Calculated properties

r2SCAN+rVV10 predicts that monoclinic C8H9NO6 (Pc, monoclinic) has a distance to the next valence band of 0.09 eV. r2SCAN+rVV10 gives orthorhombic RbAgThS3 (Cmcm, orthorhombic) a distance to the next valence band of 0.00 eV. r2SCAN+rVV10 gives triclinic ZnB12H12 (P-1, triclinic) a distance to the next valence band of 0.00 eV. r²SCAN predicts that orthorhombic BaPtH4 (Immm, orthorhombic) has a distance to the next valence band of 0.13 eV.